Computed values

We ran r2SCAN on Ge$_2$SbSc$_6$Se$_3$ in C2/m and found that its Sb 5s orbital occupancy per atom is 1.6, its occupied Sb 5s band center relative to the Fermi level is -9.95 eV, its Sb 5p orbital occupancy per atom is 4.0, its occupied Sb 5p band center relative to the Fermi level is -2.91 eV, its Se 4p orbital occupancy per atom is 4.8 and its occupied Se 4p band center relative to the Fermi level is -4.58 eV.

When Co$_2$MgY$_2$ in Immm is calculated with r2SCAN, the elastic constant C$_{11}$ is 109 GPa, the elastic constant C$_{12}$ is 44.6 GPa, the elastic constant C$_{13}$ is 59.0 GPa, the elastic constant C$_{22}$ is 110 GPa, the elastic constant C$_{23}$ is 29.4 GPa and the elastic constant C$_{33}$ is 97.2 GPa.

When MgMnMo$_2$O$_8$ in P2 (m/n superlattice, m = 1, n = 1) is calculated with SevenNet-0 (machine-learned potential), the modulus of rigidity (Hill average) is 34.95 GPa, the Young's modulus E in the Hill approximation is 95.32 GPa, the largest normal-mode wavenumber at the simulation cell's Brillouin-zone center is 809.9 cm-1, the Voigt-Reuss-Hill Poisson ratio ν$_{VRH}$ is 0.364, the longitudinal sound velocity v$_l$ (polycrystalline) is 5.875 km s⁻¹ and the v$_t$ (polycrystal) is 2.720 km s⁻¹.

When wurtzite beryllium selenide is calculated with PET-OMat-S+D3(BJ) (machine-learned potential), the κ$_l$,avg (300 K) is 101.1 W/m·K, the lattice thermal conductivity κ$_⊥$ (normal to c) at 300 K is 103.5 W/m·K, the lattice thermal conductivity in the c direction at 300 K is 96.39 W/m·K and the isotropic average of the lattice thermal conductivity tensor at 300 K in the absence of isotopic disorder is 240.9 W/m·K.

When Ba$_3$SeSi in Imma is calculated with HSE06, the heat of formation is -1.00 eV/atom.

When Ag7PS6 in P213 is calculated with r2SCAN with HSE06 band edges, the n-type doping limit below the CBM is 0.58 eV.

When Eu$_2$OSc$_2$Sn$_2$ in I4/mmm is calculated with r2SCAN, the net magnetization is 1.99 Bohr magnetons per atom.

We ran N12-SX on IrZn$_2$ in Fm-3m and found that its DOS within ~0.2 eV of E$_F$ is 0.271 states/eV per atom and its average Fermi velocity is 9.016 10⁵ m/s.